First-principles data

Al1 Ba1 F6 Li1 (P2_1/c), positive charge carriers (holes) / r²SCAN + SOC (remark: The holes are so heavy that they may hop rather than move in bands, which the calculation assumes) / absolute Seebeck coefficient S(T = 900 K) at doping level N = 1e+18 cm⁻³: 934 μV K⁻¹ / absolute Seebeck coefficient S(T = 900 K) at doping level N = 1e+19 cm⁻³: 736 μV K⁻¹ / absolute Seebeck coefficient S(T = 900 K) at doping level N = 1e+20 cm⁻³: 537 μV K⁻¹ / absolute Seebeck coefficient S(T = 900 K) at doping level N = 1e+21 cm⁻³: 339 μV K⁻¹
Ga1 O6 Sc3 (R-3), positive charge carriers (holes) / HSE06 + SOC / peak τ-scaled power factor σS²/τ at 300 K: 17 ×10¹⁰ W/(m K² s) / peak τ-scaled power factor σS²/τ at 600 K: 26 ×10¹⁰ W/(m K² s) / peak τ-scaled power factor σS²/τ at 900 K: 29 ×10¹⁰ W/(m K² s)
Li6Fe5O12 (C2) / hybrid DFT (HSE06) / maximum absolute site-projected moment within Fe spheres: 3.94 μ_B / maximum absolute site-projected moment within O spheres: 0.16 μ_B
Ga1 Na1 Te2 (I4/mcm) / hybrid DFT (HSE06) / calculated smallest direct gap: 1.10 eV / calculated electronic band gap Eg with SOC included: 0.83 eV / D_calc: 4.98 g/cm3 / E_hull (compound itself excluded from the hull): 9 meV per atom